Calculated properties

| compound | space group | system | functional | remark | result |
|---|---|---|---|---|---|
| Hf₂Si₂N₂O₅ glass | - | point defect Pt_Si, mean across sites | r²SCAN | the same calculation in HSE06 failed its lab check in oxides; a learned potential made the glass | charge-state transition level (0/+) referenced to the VBM 0.66 eV; charge-state transition level (-/0) referenced to the VBM 1.19 eV; charge-state transition level (2-/-) referenced to the VBM 1.60 eV; charge-state transition level (3-/2-) referenced to the VBM 2.30 eV; charge-state transition level (2-/0) referenced to the VBM 1.39 eV; charge-state transition level (3-/-) referenced to the VBM 1.95 eV |
| Hf4Zr | I4/m | - | HISS | - | frequency of the lowest Γ-point optical mode (negative values denote imaginary frequencies) 80.22 1/cm |
| Na₃TbBi₂Se₆ | #12 | - | r2SCAN+rVV10 | - | E(VB) − E(VB−1) 0.38 eV |
| TiAg | - | (101) film, about 14 Å thick, with Cd for the outermost Ag | GGA-PBEsol | - | computed band gap 0.0 eV |